Computed values

formula & symmetry & system & functional & result \\
\hline
YTiN$_{2}$ & P4/mmm & - & DFT (PBEsol) & N(E) within ~0.4 eV of E$_{F}$ 0.329 states/eV per atom; G$_{VRH}$ 155.5 GPa; Hill-averaged Young's modulus 375.4 GPa; highest phonon frequency at q = 0 for the cell used in the calculation 612.7 cm-1; Poisson's ratio (Voigt–Reuss–Hill average) 0.207; isotropic aggregate V$_{P}$ 8.531 km s⁻¹ \\
NbV & Pm$\bar{3}$m & - & DFT (PBE) & N(E) within ~0.4 eV of E$_{F}$ 1.527 states/eV per atom \\
NiPtFe$_{2}$ & P4/mmm & superlattice with 1/1 periodicity & MS2 & N(E) within ~0.4 eV of E$_{F}$ 0.628 states/eV per atom; spin polarization around the Fermi energy -45.41 %; maximum atom-resolved spin moment 2.859 μ_B \\
D022 TaAl$_{3}$ & I4/mmm & - & DFT (PBEsol) & N(E) within ~0.4 eV of E$_{F}$ 0.190 states/eV per atom; G$_{VRH}$ 109.5 GPa; Hill-averaged Young's modulus 260.2 GPa; highest phonon frequency at q = 0 for the cell used in the calculation 397.7 cm-1; Poisson's ratio (Voigt–Reuss–Hill average) 0.189; isotropic aggregate V$_{P}$ 6.397 km s⁻¹ \\
MgSc & R$\bar{3}$m & - & rev-vdW-DF2 & N(E) within ~0.4 eV of E$_{F}$ 1.096 states/eV per atom \\
TaV$_{2}$B$_{6}$ & R$\bar{3}$m & - & DFT (PBE) & N(E) within ~0.4 eV of E$_{F}$ 0.428 states/eV per atom \\
DyLuZn$_{17}$ & R3m & - & DFT (PBEsol) & N(E) within ~0.4 eV of E$_{F}$ 0.475 states/eV per atom; spin polarization around the Fermi energy -50.70 %; maximum atom-resolved spin moment 4.693 μ_B \\
CuRh & P4/mmm & - & DFT-LDA & N(E) within ~0.4 eV of E$_{F}$ 1.438 states/eV per atom \\
Nb2WMoSe8 & Pmm2 & neutral Nb vacancy (site 1 of 2), 24-atom cell & r2SCAN+D3(BJ) & N(E) within ~0.4 eV of E$_{F}$ 0.397 states/eV per atom \\
L12 TaRh3 & Pm-3m & - & rSCAN & N(E) within ~0.4 eV of E$_{F}$ 0.547 states/eV per atom \\
TaV & Pm$\bar{3}$m & - & DFT (PBE) & N(E) within ~0.4 eV of E$_{F}$ 1.533 states/eV per atom \\
Mo6GaAs & Pm-3 & Sn substituting for As, 1 in 4 & DFT (PBE) & N(E) within ~0.4 eV of E$_{F}$ 0.526 states/eV per atom \\